{"compound": "CsIn2KSb8", "space_group": "#31", "method": "AMSET without the carriers' screening of phonons (r2SCAN's bands fitted to HSE06's, with spin-orbit coupling)", "S (AMSET, n_e = 10¹⁹ cm⁻³, T = 600 K) [μV K⁻¹]": -248, "inverse electron lifetime due to polar phonons in the impurity-free crystal at 600 K [per ps]": 43.3}